First-principles data

Pa2LiCs2Se6 (space group No. 12) by r2SCAN+rVV10 -> hole effective mass along the b axis 22 m_0, effective mass of holes at 10° to the bc-plane normal 42 m_0
LiRbSiAs2 (space group No. 12) by r2SCAN+rVV10 -> Rb 4p orbital occupancy per atom 6.0, Rb 4p-band center vs. VBM (occupied states) -12.36 eV, Si 3p orbital occupancy per atom 2.5, As 4s orbital occupancy per atom 1.6, As 4s-band center vs. VBM (occupied states) -10.83 eV, As 4p orbital occupancy per atom 4.1
SnPbCl6 (space group No. 148) by r2SCAN+rVV10 -> nearest-neighbour bond length d(Sn–Cl) 2.45 angstrom, nearest-neighbour bond length d(Pb–Cl) 2.91 angstrom
GaNi2Lu2Ge3 (space group No. 38) by DFT-r2SCAN -> magnetic moment per atom 0.00 Bohr magnetons per atom
CoIr2Si (space group No. 63) by DFT-r2SCAN -> B0 251 GPa
SnTiCl6 (space group No. 12) by DFT-HSE06 -> calculated band gap Eg 1.69 eV
Ag3In2 (space group P-3m1) by DFT-r2SCAN -> volume 21.6 Å^3/atom
AuPS2 (space group No. 6) by DFT-r2SCAN -> refractive index for light polarized at θ = 3° from z and φ = 180° from x 2.410, refractive index for light polarized at θ = 87° from z and φ = 0° from x 2.751, refractive index nb (E ∥ b) 2.841
ordered W0.5Mo0.5Se2 (space group No. 187), V_Mo defect by r2SCAN+rVV10 with HSE06 band edges -> ZPL energy for hole capture by the -2 charge state 1.00 eV, E_rel (h⁺ capture at q = -2) 0.07 eV, PL band maximum ħω_max for radiative capture of a VBM hole in charge state -2 0.93 eV, luminescence band width at 300 K for capture of a hole by the defect with charge -2 0.14 eV
CuGa2Cl8 (space group P21/c) by r2SCAN+rVV10 shifted to the HSE06 gap -> long-wavelength limit of the optical refractive index n∞ 1.75, ε∞ 3.07, index of refraction at 589 nm 1.79, long-wavelength birefringence 0.069, birefringence at a wavelength of 589 nm 0.088, Abbe number 23
Os3PuB2 (space group No. 191) by DFT-r2SCAN -> ρ 17.4 g/cc
ordered Ta0.5Nb1.5O5 (space group No. 1), S_O defect (site 2 of 10), 1 in every 20 substituted by r2SCAN+D3(BJ) -> calculated width of the largest electronic gap close to EF 1.616 eV, calculated E_LUMO − E_HOMO 1.616 eV